1. In$_7$Cu$_3$ in Im$\bar{3}$m: r2SCAN meta-GGA E_above_hull 67 meV per atom, crystal binding energy relative to isolated atoms 2.85 eV/atom, total DOS at the Fermi energy 0.37 per eV per atom, γ$_{bare}$ 8.7 mJ/(mol K²), density 7.89 g/cm3